DFT results

ZrTiSi₄ (space group #38) | SevenNet-0 (machine-learned potential) | unit cell volume 188.7 Å³ | number of formula units Z 2
WNb₂S₆ (space group #187) | rev-vdW-DF2 | unit cell volume 172.7 Å³ | number of atoms in the cell 9 | volume per atom 19.18 Å³
Y₂Ga₃ (space group #63) | r2SCAN+SOC | unit-cell volume 442.5 Å³ | number of formula units Z 4 | volume per atom 22.12 Å³
SiWO5 (space group Pmma) | GGA-PBEsol | unit cell volume 160.9 Å³ | number of formula units Z 2 | volume per atom 11.49 Å³